Calculations on Ti$_{2}$CrAg$_{2}$S$_{6}$ (C2/m) with r2SCAN with spin–orbit coupling yield an orbital moment μ$_{L}$ of Cr for b-axis magnetisation of -0.020 μB, an orbital moment μ$_{L}$ of Ti for b-axis magnetisation of -0.008 μB, a m$_{orb}$(Cr) for M ∥ [1 0 0.47] of -0.022 μB and a m$_{orb}$(Ti) for M ∥ [1 0 0.47] of -0.006 μB. With HSE06, we obtain for WAg$_{2}$Se$_{4}$ (I$\bar{4}$2m) a computed E$_{g}$ (direct) of 2.01 eV. Calculations on Ga$_{2}$Ir$_{2}$Ba (I4/mmm) with r2SCAN yield an optical absorption per unit volume of a small spherical particle in water between 400 and 700 nm of 17 μm²/μm³ and an optical absorption per unit volume of a small spherical particle in water between 700 and 1350 nm of 5.5 μm²/μm³. Calculations on Ba5NiAg (C2/c) with r2SCAN yield a bulk resistivity times mean free path along the axis where the product is largest of 61.3 ×10⁻¹⁶ Ω m² and a transport spin polarization P$_{t}$ of 12 %. With SevenNet-l3i5 (machine-learned potential), we obtain for Nb2TaMo6 (C2/m) a lowest zone-center optical phonon frequency (negative if imaginary) of 102.4 cm-1. Calculations on UFrF$_{6}$ (R$\bar{3}$) with r2SCAN+U shifted to the HSE06 gap yield an optical absorption edge at 1 μm⁻¹ (direct transitions only) of 6.64 eV, a computed blueshift of the absorption onset from the bandgap of 2.30 eV, an optical absorption edge at 10 μm⁻¹ (direct transitions only) of 7.03 eV, an optical absorption coefficient for vertical transitions at a wavelength of 589 nm of 0.00 per μm and a theoretical maximum power conversion efficiency of a 0.5 μm thick solar cell from direct absorption of 0.0 %. Calculations on Zr$_{4}$Hf$_{2}$Sc$_{5}$ (C2/m) with r2SCAN yield a lightness in the CIE L*a*b* color space of 78, a CIELAB a* of 0.00, a b* value of 0.00 and a chroma in the CIE L*a*b* colour space of 1. Calculations on MgZr6Bi2 (P-62m) with r2SCAN yield a free-carrier plasma energy without interband screening of 2.38 eV, a lowest bare plasma energy over all polarisations of 1.80 eV, a lowest bulk plasmon energy of 15.57 eV, a solar energy absorption of an opaque layer of 47 %, a fraction of daylight transmitted by a 10-nm-thick film of 26 % and a spectral width of the hyperbolic regime of 0.00 eV.